Simulation summary

DFT (r2SCAN) predicts that Y2Au3Ga5 [#36] has a unit-cell volume of 758.8 Å³ and a number of atoms in the cell of 40.
DFT-PBEsol predicts that Pb2ZrTaO6 [Fm-3m] has a unit-cell volume (40 atoms) of 548.6 Å³.
DFT (r2SCAN) gives Pb4S2SeTe [I-42m] a unit-cell volume of 633.7 Å³ and a number of atoms in the cell of 16.
DFT (r2SCAN) gives Zr3Ti6SbO20 [#3] a unit-cell volume of 646.2 Å³ and a number of formula units Z of 2.
DFT (LDA) gives CdSnSSe [Pmm2] a unit-cell volume (Z = 2) of 178.8 Å³.
DFT-PBEsol gives Y2Fe2Ga2C [#12] a unit-cell volume of 223.0 Å³, a number of formula units Z of 2 and a volume per atom of 15.93 Å³.
DFT (r2SCAN) predicts that Ag2In2TeSe3 [#5] has a unit-cell volume of 472.0 Å³ and a number of formula units Z of 2.
r2SCAN+U predicts that Gd7Cu16ZnO32 [#1] has a unit-cell volume of 614.9 Å³ and a number of formula units Z of 1.
DFT (r2SCAN) predicts that ThV2O6 [#12] has a unit-cell volume (Z = 2) of 227.5 Å³.
r2SCAN+rVV10 gives KTc2Cl11 [#2] a unit-cell volume of 683.8 Å³ and a number of atoms in the cell of 28.
DFT (r2SCAN) predicts that Mg2SnSiN4 [#121] has a unit-cell volume of 193.0 Å³, a number of formula units Z of 2 and a volume per atom of 12.06 Å³.
SevenNet-0+D3(BJ) (machine-learned potential) gives KGdTe2 [#166] a unit-cell volume (hexagonal axes) of 419.0 Å³ and a number of atoms in the cell of 12.
DFT (r2SCAN) predicts that GdBiO3 [#194] has a unit-cell volume (Z = 2) of 167.7 Å³.
optB86b-vdW gives TeO2 [P21/c] a unit-cell volume of 184.2 Å³, a number of atoms in the cell of 12 and a volume per atom of 15.35 Å³.
r2SCAN+rVV10 gives Zr2Te3Cl4 [#8] a unit-cell volume of 548.8 Å³ and a number of formula units Z of 2.
SOGGA gives α-PbO2-type tin dioxide [#60] a unit-cell volume of 142.8 Å³ and a number of formula units Z of 4.